| formula | symmetry | theory | result |
|---|---|---|---|
| Ti4VTe8 | R-3m, No. 166 | r2SCAN+rVV10 | distance to the convex hull 61 meV per atom; cohesive energy 4.20 eV atom⁻¹; D(EF) 0.51 per eV per atom; unrenormalised electronic heat capacity coefficient 15.6 mJ/(mol K²); mass per unit volume 6.08 g/cc; E_form (SOC) -0.757 eV atom⁻¹ |
| Mg3In4Ga | I4/mmm, No. 139 | r²SCAN | distance to the convex hull 51 meV per atom; cohesive energy 2.27 eV atom⁻¹; D(EF) 0.40 per eV per atom; unrenormalised electronic heat capacity coefficient 7.52 mJ/(mol K²); mass per unit volume 5.54 g/cc |
| La3AuGe | P-1 | r²SCAN | distance to the convex hull 84 meV per atom; cohesive energy 4.56 eV atom⁻¹; D(EF) 0.71 per eV per atom; unrenormalised electronic heat capacity coefficient 8.40 mJ/(mol K²); mass per unit volume 7.58 g/cc; E_form (SOC) -0.754 eV atom⁻¹ |
| Sr3Au3Al | C2/m, No. 12 | r²SCAN | distance to the convex hull 29 meV per atom; cohesive energy 3.48 eV atom⁻¹; D(EF) 0.61 per eV per atom; unrenormalised electronic heat capacity coefficient 10.01 mJ/(mol K²); mass per unit volume 7.60 g/cc; E_form (SOC) -0.745 eV atom⁻¹ |
| CaAu2Si | Cmcm, No. 63 | r²SCAN | distance to the convex hull 52 meV per atom; cohesive energy 3.98 eV atom⁻¹; D(EF) 0.28 per eV per atom; unrenormalised electronic heat capacity coefficient 2.60 mJ/(mol K²); mass per unit volume 9.93 g/cc; E_form (SOC) -0.597 eV atom⁻¹ |
| Sc2RhAu | P4/mmm | r²SCAN | distance to the convex hull 63 meV per atom; cohesive energy 5.13 eV atom⁻¹; D(EF) 0.57 per eV per atom; unrenormalised electronic heat capacity coefficient 5.40 mJ/(mol K²); mass per unit volume 8.99 g/cc; E_form (SOC) -0.924 eV atom⁻¹ |
| NiRu2Pt | Pmma, No. 51 | r²SCAN | distance to the convex hull 83 meV per atom; cohesive energy 5.71 eV atom⁻¹; D(EF) 0.96 per eV per atom; unrenormalised electronic heat capacity coefficient 9.00 mJ/(mol K²); mass per unit volume 14.21 g/cc; E_form (SOC) 0.018 eV atom⁻¹ |
| PrSiAs3 | Pna21, No. 33 | r²SCAN | distance to the convex hull 30 meV per atom; D(EF) 0.07 per eV per atom; unrenormalised electronic heat capacity coefficient 0.85 mJ/(mol K²); mass per unit volume 5.51 g/cc |
| PtAg2Au6 | C2/m | r²SCAN | distance to the convex hull 45 meV per atom; cohesive energy 3.56 eV atom⁻¹; D(EF) 0.28 per eV per atom; unrenormalised electronic heat capacity coefficient 5.94 mJ/(mol K²); mass per unit volume 16.94 g/cc; E_form (SOC) -0.003 eV atom⁻¹ |
| Nb4Ru5Al | P4/mmm, No. 123 | r²SCAN | distance to the convex hull 90 meV per atom; cohesive energy 6.48 eV atom⁻¹; D(EF) 0.68 per eV per atom; unrenormalised electronic heat capacity coefficient 16.1 mJ/(mol K²); mass per unit volume 9.80 g/cc |
| Mg3Zn2Sn | P4/mmm, No. 123 | r²SCAN | distance to the convex hull 153 meV per atom; cohesive energy 1.95 eV atom⁻¹; D(EF) 0.35 per eV per atom; unrenormalised electronic heat capacity coefficient 4.98 mJ/(mol K²); mass per unit volume 4.59 g/cc; E_form (SOC) -0.059 eV atom⁻¹ |
| BaSr4Pd | C2/m, No. 12 | r²SCAN | distance to the convex hull 47 meV per atom; cohesive energy 2.42 eV atom⁻¹; D(EF) 0.67 per eV per atom; unrenormalised electronic heat capacity coefficient 9.42 mJ/(mol K²); mass per unit volume 3.35 g/cc |
| BaPd3Sb2 | C2/m | r²SCAN | distance to the convex hull 48 meV per atom; cohesive energy 3.97 eV atom⁻¹; D(EF) 0.44 per eV per atom; unrenormalised electronic heat capacity coefficient 6.24 mJ/(mol K²); mass per unit volume 8.22 g/cc; E_form (SOC) -0.724 eV atom⁻¹ |
| YSc2Si4 | Immm, No. 71 | r²SCAN | distance to the convex hull 1 meV per atom; cohesive energy 5.18 eV atom⁻¹; D(EF) 0.28 per eV per atom; unrenormalised electronic heat capacity coefficient 4.62 mJ/(mol K²); mass per unit volume 3.75 g/cc |
| NbRu2Zn | P4/mmm, No. 123 | r²SCAN | distance to the convex hull 48 meV per atom; cohesive energy 5.40 eV atom⁻¹; D(EF) 0.53 per eV per atom; unrenormalised electronic heat capacity coefficient 4.96 mJ/(mol K²); mass per unit volume 10.36 g/cc |
| Ti5Pd5Cu2 | C2/m, No. 12 | r²SCAN | distance to the convex hull 61 meV per atom; cohesive energy 4.76 eV atom⁻¹; D(EF) 0.58 per eV per atom; unrenormalised electronic heat capacity coefficient 16.3 mJ/(mol K²); mass per unit volume 8.36 g/cc |